| crystal | space group | system | theory | result | measured |
|---|---|---|---|---|---|
| La4Si3O12 | #220 | - | DFT-r2SCAN | density 5.01 g/cm³; energy above competing phases 38 meV/atom; cohesive energy 6.86 eV/atom | La4Si3O12 (hexagonal, P63/m): density 5.3 g/cm³ |
| CsCuZrSe3 | #63 | n-type conduction | HSE06 + SOC | highest power factor over relaxation time (300 K) 21 ×10¹⁰ W/(m K² s); highest power factor over relaxation time (600 K) 40 ×10¹⁰ W/(m K² s); highest power factor over relaxation time (900 K) 52 ×10¹⁰ W/(m K² s) | - |
| YZr2 | #63 | - | DFT-r2SCAN | absorption of a small sphere in water (400 to 700 nm) 13 μm²/μm³; absorption of a small sphere in water (700 to 1350 nm) 4.3 μm²/μm³ | - |
| P42/mnm GeO2(100) on R-3 ZnPtF6(11-20) | - | - | r2SCAN+rVV10 | work of separation 0.65 J/m²; shortest distance across 1.94 Å; interface dipole -0.07 eV | - |